Calculations on TlSnIF2 in P21/m with r2SCAN+rVV10 yield an I quadrupolar coupling constant CQ (absolute value) of 164 MHz and a position of the highest-frequency peak in the iodine NQR spectrum of 46.9 MHz.

With r2SCAN meta-GGA, we obtain for Ta₂MoPt in P4/mmm, no. 123 a number of electrons in occupied 5d states per Ta atom of 3.8, an occupied Ta 5d band center relative to the Fermi level of -2.97 eV, a number of electrons in occupied 4d states per Mo atom of 5.4, an occupied Mo 4d band center relative to the Fermi level of -2.50 eV, a number of electrons in occupied 5d states per Pt atom of 8.7 and an occupied Pt 5d band center relative to the Fermi level of -4.68 eV.